Calculated properties

Formula	Symmetry	Functional	Remark	Total magnetic moment [μB/formula unit]
PbO-type FeTe	-	DFT (LDA)	in its own antiferromagnetic order	0.00
Sr3NbFe2Se9	P-3m1	DFT (r2SCAN)	another spin order may be lower	8.42
Ca2LaTi2N5	I4/mmm	DFT (r2SCAN)	-	0.00
monoclinic IrTaO5	#9	DFT (r2SCAN)	-	0.00
tetragonal Na2PbZnO4	#82	r2SCAN+rVV10	-	0.00
orthorhombic K2NaAlAs2	#72	r2SCAN+rVV10	-	0.00
Li2CoSnO4	P2/m	r2SCAN+U	-	0.00
hexagonal V2WSe3S3	#185	r2SCAN+rVV10	-	0.00
cubic Sr2RhTiO6	#225	DFT (r2SCAN)	-	1.0
Ge2TeS3	C2	r2SCAN+rVV10	-	0.00
Tl2NiCl5	I4mm	DFT (r2SCAN)	another spin order may be lower	1.00
tetragonal La5BiTe4	#139	r2SCAN+rVV10	-	0.00
monoclinic AgAuSb2Te4	#15	DFT (r2SCAN)	-	0.00
monoclinic MnVSe4	#12	r2SCAN+rVV10	-	4.15
tetragonal Mg4Rh2H11	#99	DFT (r2SCAN)	-	0.00
Mg2C	Fm-3m	DFT (r2SCAN)	-	0.00
trigonal SrZn2Sb2	#164	DFT (r2SCAN)	-	0.00
FePt5	P4/mmm	DFT (r2SCAN)	-	5.12
orthorhombic Ni5Cu3	#65	DFT (LDA)	-	1.50
LiUO3	R3c	r2SCAN+U	-	0.00
tetragonal RbMnSe2	#119	r2SCAN+rVV10	-	4.0
tetragonal CrV2NbN4	#119	DFT (PBEsol)	doubtful; another spin order may be lower	1.32
monoclinic Li4OsO6	#12	r2SCAN+rVV10	-	0.00
hexagonal MgTi5Ga3	#193	DFT (r2SCAN)	the magnetic order is undecided	0.00